DFT results

formula  symmetry  case  functional  result
Sn5SbTe4  I4/m  -  r2SCAN+rVV10  density of states at the Fermi level 0.36 per eV per atom
Fd-3m ScNi2(100) on P42/mnm ZnF2(100)  -  -  r2SCAN+rVV10  d_min (film–substrate) 1.96 Å; interface dipole Δ -1.58 eV
ordered Mg0.2Hg0.6Zn0.2Te  R3m  3 GPa  HISS  calculated band gap 1.10 eV
Cs2SrIrO6  Fm-3m  -  DFT (r2SCAN)  volume per atom 16.8 Å³/atom
Ga2CuIr4Mn  P4/mmm  -  DFT (r2SCAN)  Fermi-level density of states g(EF) in the presence of SOC 0.48 per eV per atom
La3As2O7Cl  P4_2/mnm  -  DFT (r2SCAN)  formation energy relative to the convex hull 0.0 meV atom⁻¹; cohesion energy 5.85 eV/atom; mass per unit volume 4.98 g cm⁻³
PtNb4(100)  Fmmm  film 3.4 angstroms in thickness  DFT (PBEsol)  surface energy σ 2.66 J m⁻²
HfCu2Se3(110)  C2/m  film 3.7 angstroms in thickness  hybrid DFT (HSE06)  surface energy σ 0.32 J m⁻²
Sc2MgF8  C2/m  -  DFT (r2SCAN)  formation energy relative to the convex hull 30 meV atom⁻¹; cohesion energy 5.64 eV/atom; mass per unit volume 3.41 g cm⁻³
VMo6  R-3m  -  DFT (PBEsol)  min. optical phonon freq. at Γ (imag. as negative) 176.2 cm^-1; phonon-limited in-plane resistivity ρab at 300 K 5.545 μΩ cm; phonon resistivity ρph parallel to c at T = 300 K 5.660 μΩ cm; electron-phonon coupling constant λ 0.315; 300 K electron mean free path 14.16 nm
Zr2TiBi  P4/mmm  -  DFT (r2SCAN)  per-atom electron population of the occupied Bi(6p) states 3.6; bismuth 6p band centre (filled states only, Fermi level at zero) -3.61 eV
WRu2Ir  Cmcm  -  SCAN+rVV10  mean density of states in a window of roughly ±0.4 eV centred on EF 0.613 states/eV per atom
AlYO3  Imma  under uniaxial strain of -2% in the [100] direction  DFT (r2SCAN)  E_strain 4.728 meV atom⁻¹; applied uniaxial stress (σ > 0 for tension) -7.573 GPa
Zr6FeAl2  P-62m  -  DFT (r2SCAN)  density of states at the Fermi level 0.98 per eV per atom
BiS2  C2/m  +0.8% uniaxial strain along [001]  DFT (LDA)  calculated lowest direct bandgap 1.142 eV
shandite-type In2Ni3S2  -  -  DFT (r2SCAN)  principal EFG component Vzz at the Ni site 3.10 ×10²¹ V/m²; nickel electric field gradient (EFG) asymmetry parameter 0.20; absolute value of the nuclear quadrupole coupling constant of nickel 12.1 MHz; highest nuclear quadrupole resonance frequency of nickel 6.11 MHz; principal EFG component Vzz at the S site -2.85 ×10²¹ V/m²; sulfur electric field gradient (EFG) asymmetry parameter 0.00
PtNiO4  Cmmm  -  r2SCAN+U  rms displacement of O along the a axis at 298 K 0.076 Å; rms displacement of O along the b axis at 298 K 0.081 Å; rms displacement of O along c at 298 K 0.063 Å
RuYLa2Sr  P4/mmm  -  DFT (r2SCAN)  resistivity–mean free path product along the worst axis 27.1 ×10⁻¹⁶ Ω m²
ScGa7N8  Cm  O on N's site, site 2a at 0.76 0 0.65, in the growth that favours it most  r2SCAN with HSE06 band edges  defect formation energy ΔHD,q (q = +1, EF = EV) -1.65 eV; defect formation energy ΔHD,q (q = 0, EF = EV) 1.71 eV; defect formation energy ΔHD,q (q = -1, EF = EV) 5.89 eV
breyite (CaSiO3)  P-1  Ca vacancy, site 2i at 0.41 0.77 0.35, in the growth that favours it most  r2SCAN with HSE06 band edges  defect formation energy E^f for a mid-gap Fermi level 0.87 eV
SnGa2Ag9  P4/mmm  -  DFT (r2SCAN)  average QTAIM charge of Ag -0.09 e; average QTAIM charge of Ga 0.26 e; average QTAIM charge of Sn 0.26 e
SnInPd5  P4/mmm  -  DFT (r2SCAN)  Fermi-level density of states g(EF) in the presence of SOC 0.26 per eV per atom
VCuK2Se4  Fddd  -  r2SCAN+rVV10 and r2SCAN  vibrational frequency with the highest IR intensity 375 cm^-1; IIR of the strongest band 403 km/mol; total IR intensity 941 km/mol; highest longitudinal-optic (LO) polar mode frequency 393 cm^-1
Nb2HfSrO8  P-3m1  -  DFT (r2SCAN)  mh* (harmonic average over directions) 3.112 m0